DFT results

Task: estimate the PET-OMat-S (machine-learned potential) result for LiAg₄I₅ in R3̄m.
Answer: unit cell volume (hexagonal axes, Z = 3) 865.4 Å³

Task: estimate the r2SCAN+rVV10 result for AuNb₃ in Cmmm.
Answer: unit cell volume (Z = 2) 142.5 Å³

Q: What does PBE+D3(BJ) give for GaAuS₂ in P3m1?
A: The cell volume (Z = 2) is 174.9 Å³.

Q: What does DFT-r2SCAN give for Mg₃Hg₃S₅Te in P3m1?
A: The unit cell volume (Z = 1) is 309.0 Å³.

Task: estimate the DFT-r2SCAN result for GdFeAl4 in Pmma.
Answer: cell volume (12 atoms) 207.1 Å³

Q: What does DFT-PBE give for ordered Ge₀.₅Sn₀.₅O₂ in Cmmm?
A: The conventional cell volume (12 atoms) is 136.5 Å³.

Task: estimate the DFT-PBEsol result for SrLi₂S₂ in P3̄m1.
Answer: unit cell volume (5 atoms) 100.1 Å³

Q: What does DFT-PBEsol give for VSnAsO₆ in P312 (remark: not the ground state)?
A: The unit-cell volume is 95.33 Å³, the number of formula units Z is 1 and the volume per atom is 10.59 Å³.

Q: What does MACE-MPA-0 (machine-learned potential) give for Mg4ZnCdO6 in C2?
A: The cell volume V is 250.3 Å³ and the number of formula units Z is 2.

Task: estimate the ADP (force field) result for hcp Ni in P63/mmc.
Answer: unit-cell volume 21.90 Å³ and number of atoms in the cell 2

Q: What does rev-vdW-DF2 give for NaCl-type KH?
A: The unit cell volume (8 atoms) is 178.2 Å³.

Task: estimate the SCAN result for Ca₂SeH₂ in I4/mmm.
Answer: conventional cell volume 167.4 Å³ and number of atoms in the cell 10